DFT results

crystal; space group; theory; formation energy [eV per atom]
CrRu5Zr6; Immm; DFT (r2SCAN); -0.56
As2In6NPSb2; Cm; DFT (PBEsol); 0.00